| formula | space group | method | refractive index along the b axis at 589 nm | refractive index at 589 nm for light polarized nearly perpendicular to the ab plane | index of refraction at 3° to the a-axis for a wavelength of 589 nm |
|---|---|---|---|---|---|
| Br4CsNbO | C2 | r2SCAN+rVV10 shifted to the HSE06 gap | 2.01 | 2.27 | 2.40 |